First-principles data

Calculations on half-Heusler MgNiSb with PET-OMAD-S (machine-learned potential) yield an average linear CTE at 300 K of 13.76 ppm/°C, a macroscopic Grüneisen parameter at 300 K of 1.706, a constant-pressure heat capacity at 300 K of 71.37 J/(mol K) and an entropy at 298.15 K of 94.29 J/(mol K).

Calculations on cesium cadmium bromide (CsCdBr3) in Pnma, No. 62 with a learned potential, harmonic, at constant volume, on a structure that the potential relaxed and DFT didn't yield a harmonic heat capacity at 298 K by a learned potential of 122.5 J/(mol K).